Calculated properties

We ran DFT (LDA) on GaBP₂ in R3m (+3% [1-100] uniaxial strain) and found that its average volume per atom is 16 Å3/atom.
We ran DFT-r2SCAN on Mg₂B in P-3m1 and found that its average volume per atom is 16 Å3/atom.
We ran r2SCAN+U+rVV10 on CsFeI₃ in C2/c and found that its average volume per atom is 39 Å3/atom.
We ran N12 on Ti4Ni2Si3Ge in Amm2 and found that its average volume per atom is 14 Å3/atom.
When Ca3Mo2O7 in I4/mmm is calculated with CHGNet 0.3.0 (machine-learned potential), the average volume per atom is 14 Å3/atom.
When SmCo₄B₄ in P4₂/n is calculated with DFT-r2SCAN, the average volume per atom is 10 Å3/atom.
When ordered Cd₀.₇₅Hg₀.₂₅Te in P-4m2 is calculated with DFT (LDA), the average volume per atom is 33 Å3/atom.
When LuFeGe₂ in Cmcm is calculated with DFT-HSE06, the average volume per atom is 17 Å3/atom.